(100)-oriented C$_{7}$H$_{3}$NO$_{4}$Pb surface in P2$_{1}$/c, terminated by half a layer of H over H / r2SCAN+rVV10 / calculated gap at face: 3.09 eV
CuNiCrO$_{4}$ in Imma / r2SCAN+U / formation energy: -1.46 eV per atom
Gd2USe5 in Pnma / r²SCAN / electron mass (along b): 1.3 m_e / electron mass (along a): 4.2 m_e / electron mass (along c): 5.3 m_e
Pd$_{5}$Ag$_{2}$Cu in I4/mmm / r²SCAN / density: 11.17 g/cm³ / mean distance to the nearest neighbour: 2.764 Å / lattice constant a: 5.527 Å / lattice constant c: 7.894 Å / mean distance from the Ag site to its 12 nearest neighbours: 2.773 Å
MgTi$_{5}$ in P$\bar{6}$m2, at 5 GPa / HSE03 / lowest optical phonon at the zone centre (negative if imaginary): 54.29 cm⁻¹
triclinic HfZrO$_{4}$(101) [baddeleyite (-101)]/K$_{2}$PdCl$_{4}$(201) / r2SCAN+rVV10 / work of separation: 0.326 J/m² / shortest distance across: 2.59 Å / interface dipole: 0.443 eV
Ba3PtO5 in P4/mbm / r²SCAN / magnetic moment: 0.22 μB per atom
Sc5Sn3 on Ga2AsSb(001) / r2SCAN with HSE06 band edges (remark: this method failed its lab check) / electron barrier: -0.06 eV / hole barrier: 0.47 eV
Ba$_{2}$RhPdIn$_{6}$ in Immm / r²SCAN / states at the Fermi level: 0.34 per eV per atom
InBi$_{4}$Se$_{7}$ in P$\bar{3}$m1, neutral Se vacancy (site 3 of 4), 36-atom cell, from the pure elements / r2SCAN+D3(BJ) / formation energy: 1.92 eV
Pd$_{5}$HgSe in P4/mmm / r²SCAN / interband ε2 (3 eV): 11 / interband ε2 (5 eV): 5.1
Sc$_{2}$Cr$_{4}$Al$_{3}$C$_{3}$ in C2/c / r²SCAN / electrons per atom (filled shells, Sc 3d): 1.8 / band centre from the Fermi level (filled shells, Sc 3d): -2.49 eV / electrons per atom (filled shells, Cr 3d): 5.1 / band centre from the Fermi level (filled shells, Cr 3d): -2.43 eV / electrons per atom (filled shells, Al 3p): 2.4 / band centre from the Fermi level (filled shells, Al 3p): -3.31 eV
CaTiTeO$_{6}$ in P312, temperature: 300 / Boltzmann equation in PET-MAD, on a structure that the potential relaxed and DFT didn't / share of the lattice thermal conductivity that is tunnelling between modes at 300 K by the Boltzmann equation in a learned potential: 2.78 % / share of the heat-carrying phonons' scattering that is by four-phonon collisions at 300 K by the Boltzmann equation in a learned potential: 4.4 % / free path beyond which half of the heat is carried at 300 K by the Boltzmann equation in a learned potential: 34.4 nm / lattice thermal conductivity along a at 300 K by the Boltzmann equation in a learned potential: 9.33 W/(m K) / lattice thermal conductivity along b at 300 K by the Boltzmann equation in a learned potential: 9.33 W/(m K) / lattice thermal conductivity along c at 300 K by the Boltzmann equation in a learned potential: 4.91 W/(m K)
As$_{2}$TeSe$_{2}$ in R$\bar{3}$m / HSE06, on the structure from r2SCAN+rVV10 / electronic permittivity in HSE06: 34.19
Ba$_{3}$Mn$_{2}$S$_{7}$ in I4/mmm / r²SCAN / states at the Fermi level: 0.38 per eV per atom
Pd$_{2}$Au$_{6}$Bi in C2/m / r²SCAN / absorption of a small sphere in water (400 to 700 nm): 20 μm²/μm³ / absorption of a small sphere in water (700 to 1350 nm): 3.9 μm²/μm³
Sc$_{3}$Ru$_{3}$Ge$_{2}$B in P$\bar{6}$2m / r²SCAN (remark: metallic, and in good metals electrons carry most of the heat) / bulk over shear modulus: 1.65 / longitudinal sound speed: 6.34 km/s / transverse sound speed: 3.67 km/s / mean sound speed: 4.07 km/s / Debye temperature: 493 K / minimum lattice thermal conductivity: 1.3 W/(m K)
LaTc2C2 in Fddd / r²SCAN / states at the Fermi level per eV per atom of its element (La 5d): 0.21 / states at the Fermi level per eV per atom of its element (La 4f): 0.089 / states at the Fermi level per eV per atom of its element (Tc 4d): 0.73 / states at the Fermi level per eV per atom of its element (C 2p): 0.077
Ce$_{3}$GeTe$_{2}$ in C2/m / r²SCAN / volume: 32.3 Å³ per atom
Hf$_{4}$C$_{2}$Bi in R$\bar{3}$m / r²SCAN / reflectance (450 nm): 33 % / reflectance (550 nm): 48 % / reflectance (633 nm): 55 % / reflectance (650 nm): 58 %
cubic perovskite BaZrS$_{3}$ / HSE06 / electronic permittivity: 7.80 / refractive index: 2.79 / birefringence: 0.000 / reflectance below the gap: 0.223 / electronic polarisability: 20.9 Å³ per formula unit
AuSnTe in Pca21 / r2SCAN+rVV10 / field gradient Vzz (Sn): 8.14 ×10²¹ V/m² / field gradient's asymmetry (Sn): 0.08 / field gradient Vzz (Te): -9.66 ×10²¹ V/m² / field gradient's asymmetry (Te): 0.34
PuHBrCl in R3m / r2SCAN+rVV10 / largest spin moment within a sphere: 4.28 μB
SrGe$_{7}$P$_{12}$ in R$\bar{3}$, at 300 K / r²SCAN / cubic forces at classical thermal displacements percent of harmonic: 16 / four phonon percent of heat carrying phonons scattering: 18 / tunnelling percent of conductivity: 21
LiLaMg2 in P42/mmc / r²SCAN / bulk modulus: 33 GPa
B1 MgO, pair made of a Sc-on-Mg substitution and an Al-on-Mg substitution / r²SCAN / transition level above valence band (+2/+1): 5.02 eV
ScIr$_{2}$Ga$_{7}$ in I4/mmm / r²SCAN / nearest neighbours (Ir–Ga): 2.47 Å / nearest neighbours (Ga–Ga): 2.90 Å / nearest neighbours (Sc–Ga): 2.90 Å
Li$_{8}$Mn$_{2}$Fe$_{2}$O$_{11}$ in P1 / HSE06 / calculated band gap: 2.47 eV
C$_{15}$H$_{14}$O$_{6}$ in P2$_{1}$ / r2SCAN+rVV10 / hole mass (at 2° from c): 8.6 m_e / hole mass (along b): 16 m_e / hole mass (at 2° from the normal to the bc plane): 26 m_e
YbBi$_{2}$O$_{4}$Cl in P4/mmm / r²SCAN / calculated least direct gap: 0.96 eV / calculated band gap with spin-orbit coupling: 0.81 eV
Ca$_{2}$GaGeN in P2$_{1}$/m, at 600 K / r²SCAN / median speed (heat carriers along the worst direction): 2.0 km/s / median lifetime (heat carriers along the worst direction): 9.3 ps
(01$\bar{1}$1)-oriented Mg$_{7}$CdZn$_{4}$O$_{12}$ surface in P3m1 / r²SCAN / surface energy: 0.91 J/m²